According to SG4, In2 Ir1 in P$\bar{6}$2m has a volume of the conventional unit cell of 169.4 Å³ and a number of atoms in the cell of 9.

According to r²SCAN, silicon carbide in P$\bar{3}$m1 has a cell volume V of 167.8 Å³ and a number of atoms in the cell of 16.